Computed values

BaIrIn$_6$ [No. 71]
functional: r2SCAN, with independent particles
film's extinction coefficient k at 193 nm: 1.86
film's refractive index n at 193 nm: 0.73